Simulation summary

Fe2 Ga1 Y2 [P2/m, no. 10] was studied in r2SCAN meta-GGA, where its volume equals 19.2 Å³/atom.
Within HSE06 hybrid DFT, Ni1 O3 Si1 [R$\bar{3}$, no. 148] (uniaxially strained by -2.25% along [0001]) is found to have a volume of 8.6 Å³/atom.
Within r2SCAN meta-GGA, Fe1 Ga2 [P4/mmm, no. 123] is found to have a volume of 14.7 Å³/atom.
Within r2SCAN meta-GGA, Ag3 Ge1 S4 [Pmn2$_1$, no. 31] is found to have a volume of 22.3 Å³/atom.